Simulation summary

Within r²SCAN, NiAs-type CrSb in P63/mmc is found to have a Cv (T = 50 K) of 14.4 J/(mol K), a Cv (T = 100 K) of 32.2 J/(mol K), a Cv (T = 200 K) of 44.0 J/(mol K), a Cv (T = 298 K) of 47.2 J/(mol K), a Cv (T = 600 K) of 49.2 J/(mol K) and a Cv (T = 1000 K) of 49.6 J/(mol K). Measurements on it find a heat capacity of 12.7 cal/(mol K) (298 K).
trigonal PdBaTeO6 in P312 was studied in r²SCAN, where its Cv (T = 50 K) equals 32.4 J/(mol K), its Cv (T = 100 K) equals 70.2 J/(mol K), its Cv (T = 200 K) equals 130.5 J/(mol K), its Cv (T = 298 K) equals 167.4 J/(mol K), its Cv (T = 600 K) equals 206.1 J/(mol K) and its Cv (T = 1000 K) equals 217.8 J/(mol K).